First-principles data

We ran DFT (PBE) on GaBi (gallium bismide) in P63/mmc and found that its unit cell volume is 108.0 Å³ and its number of atoms in the cell is 4.
We ran r2SCAN+rVV10 on K3TaS4 in I-43m and found that its unit cell volume (16 atoms) is 451.4 Å³.
We ran HSE06+D3(BJ) on HfTa2Pt2S10 in C2/m and found that its unit cell volume (30 atoms) is 564.1 Å³ and its volume per atom is 18.80 Å³.
We ran DFT (PBEsol) on InScAl2N4 in P3m1 and found that its unit cell volume is 100.9 Å³ and its number of atoms in the cell is 8.
When Ti4Zn3Hg in I4/mmm is calculated with DFT (PBEsol), the unit cell volume is 250.5 Å³ and the number of formula units Z is 2.
We ran HSE06+D3 on PbBeF4 in P-3m1 and found that its unit cell volume (Z = 2) is 172.2 Å³.
When Ge2ZrTiO6 in I4mm is calculated with DFT (PBEsol), the unit cell volume is 263.5 Å³ and the number of formula units Z is 2.
We ran DFT (r2SCAN) on MgLa2Ag in Fm-3m and found that its unit cell volume (16 atoms) is 475.2 Å³.
When NaSnTeI in Pmm2 is calculated with r2SCAN+rVV10, the unit cell volume is 391.9 Å³, the number of formula units Z is 3 and the volume per atom is 32.66 Å³.
When Na2CsNbO4 in I-42m is calculated with r2SCAN+D3(BJ), the unit cell volume (Z = 2) is 281.0 Å³.
When Tl2TeBr6 in P4/mnc is calculated with LAK, the unit cell volume is 627.8 Å³ and the number of atoms in the cell is 18.
We ran DFT (r2SCAN) on Li3Cr3S4I4 in R3m and found that its unit cell volume (hexagonal axes) is 1005 Å³ and its number of formula units Z is 3.
When Mn2Rh3Bi in P-3m1 is calculated with AM05, the unit cell volume (Z = 1) is 90.92 Å³.
When TiIrCo in P63/mmc is calculated with DFT (r2SCAN), the unit cell volume is 77.97 Å³, the number of atoms in the cell is 6 and the volume per atom is 12.99 Å³.
We ran DFT (r2SCAN) on Pt2CuAg in P4/mmm and found that its unit cell volume is 59.81 Å³ and its number of atoms in the cell is 4.
We ran DFT (r2SCAN) on ThOs4P12 in Im-3 and found that its unit cell volume (34 atoms) is 531.8 Å³.